Computed values

According to PBEsol+DMFT, Ti5Al2CN2 (R-3m) has a largest paramagnetic-state d-shell local moment at long times of 0.134 μB, a largest instantaneous d-electron local moment of 1.562 μB and an effective mass enhancement of 1.171.
According to r²SCAN, SrAg8Al4 (I4/mmm) has a plasma energy ħω_p of 4.77 eV, a r.m.s. Fermi speed of 7.46 ×10⁵ m/s, an electrical resistivity times electron MFP of 17.3 ×10⁻¹⁶ Ω m², a lowest free-carrier plasma energy of 4.49 eV, a largest intraband plasma frequency of 5.29 eV and a ρ × λ (best axis) of 14.0 ×10⁻¹⁶ Ω m².
According to r²SCAN0, Pt2Hf3O10 (C2/m) has a calculated E$_g$ of 4.2 eV.
At the r²SCAN level, In3GaAs4 (P-4m2) (+1.5% biaxial strain in the (110) plane, other dimensions held) shows a softest optical mode frequency at q = 0 (negative if unstable) of 50.55 cm⁻¹.
At the HSE06 with spin–orbit coupling level, Ba6BiP3 (P21/m) shows a thermopower S (undoped, T = 900 K) of 92 μV/K.
At the r²SCAN with HSE06 band edges level, an oxygen-on-antimony substitution (O$_{\mathrm{Sb}}$) in Zr$_2$Pt$_2$GaSb (#122) (in the growth regime where the defect forms most readily) (remark: further charges may be stable) shows a defect formation energy of the 0 charge state for E$_F$ at the valence band edge of 5.27 eV, a defect formation energy of the -1 charge state for E$_F$ at the valence band edge of 5.68 eV, a defect formation energy of the -2 charge state for E$_F$ at the valence band edge of 6.67 eV and a defect formation energy of the -3 charge state for E$_F$ at the valence band edge of 7.80 eV.
At the r²SCAN level, Zr$_2$TiN (011) (#71) (outermost layer Zr, subsurface N and, on the other side, outermost layer Ti, subsurface Zr) shows a mean surface energy γ of 2.19 J/m² and a mean surface stress (f$_{xx}$ + f$_{yy}$)/2 (tension positive) of 1.6 N/m.
At the BLYP+U level, Be$_3$PbS$_3$Se (#156) (remark: doubtful) shows a mean clamped-ion dielectric constant of 7.412 and a direction-averaged n(0) of 2.722.
At the HISS level, a slab cut parallel to the (100) plane of Mg$_2$Ru$_2$Sn (~10 Å thick, indexed on the ordered crystal's axes, outermost Mg replaced by Cd) shows a near-E$_F$ spin polarization of -27.99 % and a maximum site-projected spin moment of 0.684 μB.
According to r²SCAN, Mn$_2$Co$_2$Ir$_2$GaSi (#115) has a net magnetization of 1.1 μB/atom.
At the r²SCAN+rVV10 level, KCu$_2$InCl$_6$ (#148) shows an EFG tensor eigenvalue V$_{zz}$ for K of -0.49 ×10²¹ V/m², an EFG asymmetry (K) of 0.00, a K quadrupolar coupling constant C$_Q$ (absolute value) of 0.708 MHz, a position of the highest-frequency peak in the potassium NQR spectrum of 0.354 MHz, an EFG tensor eigenvalue V$_{zz}$ for Cu of 10.4 ×10²¹ V/m² and an EFG asymmetry (Cu) of 0.00.
At the r²SCAN level, SrPtS$_3$ (#62) shows a convex hull distance ΔE$_{hull}$ of 47 meV per atom, a cohesive energy of the solid of 4.48 eV atom⁻¹, a density of 6.08 g/cm3 and a formation energy per atom including spin-orbit coupling of -1.212 eV atom⁻¹.
According to r²SCAN+rVV10 shifted to the HSE06 gap, Fr$_2$HgPo$_2$ (#12) has a n (λ = 589 nm, E at 23° to c) of 2.42, a refractive index at 589 nm for light polarized along b of 2.62 and a real part of the refractive index at 589 nm with the electric field 40° off the a axis of 3.54.
According to r²SCAN+rVV10, Sr$_2$ScHfAs$_4$ (#10) has an electronic DOS at the Fermi energy of 0.31 per eV per atom.
According to r²SCAN, Na$_2$CeMnS$_4$ (#74) has a conduction-band effective mass along b of 8.6 m₀.
According to HSE06, an aluminum–nitrogen defect pair (Al$_{\mathrm{Ga}}$–N$_{\mathrm{O}}$) in beta-gallium oxide (remark: Al_Ga–N_O(+5) may not be converged; the host may rearrange around Al_Ga–N_O(+5)) has a pair binding energy for Fermi level at the host's own trapped hole's level (energy cost of separating the pair) of 0.23 eV.
At the r²SCAN+D3(BJ) level, C$_4$H$_6$Se$_4$ (#14) shows a VRH Poisson's ratio of 0.273.
According to r²SCAN, Gd (Cmme) has an ε$_2$ at 0.5 eV excluding the intraband (Drude) term of 51, an ε$_2$ at 0.75 eV excluding the intraband (Drude) term of 49, an ε$_2$ at 1 eV excluding the intraband (Drude) term of 37, an ε$_2$ at 1.25 eV excluding the intraband (Drude) term of 28, an ε$_2$ at 1.5 eV excluding the intraband (Drude) term of 20 and an ε$_2$ at 2 eV excluding the intraband (Drude) term of 15.
According to MACE-MPA-0 (machine-learned potential), Zn3CdO4 (Pmmm) has a G$_{Hill}$ of 53.03 GPa, a Young's modulus (Voigt–Reuss–Hill average) of 142.9 GPa, a VRH Poisson's ratio of 0.348, a longitudinal acoustic velocity (polycrystalline average) of 5.705 km s⁻¹, a transverse sound velocity v$_t$ of the polycrystalline aggregate of 2.756 km s⁻¹ and a Debye temperature from elastic constants of 413.7 K.
According to diffusion Monte Carlo on cohesion (with LDA's fixed nodes, against r²SCAN), CaC2 (P42/mnm) has a ΔE$_{coh}$ (DMC − DFT) of -0.06 eV atom⁻¹.
At the HSE06 level, a manganese–gallium defect pair (Mn$_{\mathrm{Ga}}$–Ga$_{\mathrm{i}}$) in wurtzite gallium nitride (remark: Mn_Ga–Ga_i(+2) has rearranged away from the named sites) shows a pair binding energy for Fermi level at the valence band maximum (energy cost of separating the pair) of 0.76 eV and a pair binding energy for Fermi level in the middle of the gap (energy cost of separating the pair) of 3.66 eV.
At the r²SCAN level, Rh$_2$BiSb (#14) shows an average volume per atom of 20 Å^3/atom.
According to r²SCAN+rVV10, FrAuPo (Pmma) has an EFG tensor eigenvalue V$_{zz}$ for Fr of 14.7 ×10²¹ V/m², an EFG asymmetry (Fr) of 0.88, an EFG tensor eigenvalue V$_{zz}$ for Po of -79.5 ×10²¹ V/m² and an EFG asymmetry (Po) of 0.68.
At the r²SCAN+DMFT at 600 K with a fixed double counting, paramagnetic level, ThCrB$_4$ (#55) shows a band gap of the paramagnetic state from DMFT of 0.0 eV, a maximum DMFT instantaneous local moment √⟨m_z²⟩ of 1.90 μB and a largest screened local moment along one axis from paramagnetic DMFT of 0.50 μB.
According to HSE06, C on O's site next to Sn on In's site in bixbyite In2O3 (Ia-3) (remark: C_O–Sn_In(+5) may not be converged; C_O(+6) may not be converged) has a pair binding energy for Fermi level in the middle of the gap (energy cost of separating the pair) of -0.85 eV.
According to r²SCAN+rVV10 shifted to the HSE06 gap, Ba$_4$SbTe$_2$I (#10) has a calculated energy difference ΔE (absorption onset minus band gap) of 0.21 eV, a photon energy hν at the 10 per micron onset of direct absorption of 2.21 eV, a direct-transition absorption coefficient α(589 nm) of 9.0 per μm and an ideal solar cell efficiency for a 0.5 μm thick absorber with direct absorption only of 24.0 %.
According to PBE, NbCo3 (P63mc) has a spin moment at the Nb site of 0.26 μB and a spin moment at the Co site of 1.43 μB.
At the r²SCAN level, Nb$_5$VRu$_6$ (#71) shows an ε′(633 nm) of 9.6 and an Im(ε) at 633 nm of 39.
According to r²SCAN, recoil-free γ-ray resonance absorption by neptunium-237 in NpCuPO (#129) has a Np IS vs. NpAl$_2$ of 5 mm/s.
According to r²SCAN+rVV10, amorphous Ge32Te40Se28 (remark: a learned potential made the glass) has a harmonic vibrational heat capacity per unit mass at 500 K of 0.255 J/g·K and a harmonic vibrational heat capacity per unit mass at 600 K of 0.256 J/g·K.
According to HSE06, a tantalum-on-aluminum substitution (Ta$_{\mathrm{Al}}$) in amorphous Al$_{40}$O$_{60}$ (remark: this method missed its lab check; a learned potential made the glass) has a σ[ε$_{vert}$(+2→+1) − E$_{VBM}$] over sites of 0.17 eV, a σ[ε$_{vert}$(+1→+2) − E$_{VBM}$] over sites of 0.26 eV, a σ[ε$_{vert}$(0→+1) − E$_{VBM}$] over sites of 0.43 eV and a σ[ε$_{vert}$(-1→0) − E$_{VBM}$] over sites of 0.34 eV.
At the r²SCAN+rVV10 level, K$_3$NdDy$_2$Se$_6$ (#12) shows an effective mass of electrons along the crystallographic a axis of 0.46 m₀, a conduction-band effective mass along b of 0.46 m₀ and an electron effective mass perpendicular to the ab plane of 0.72 m₀.